Formula & Symmetry & Method & Calculated band gap [eV] \\
\hline
TaNi2TeSe2 & P21/m & hybrid DFT (HSE06) & 0.00 \\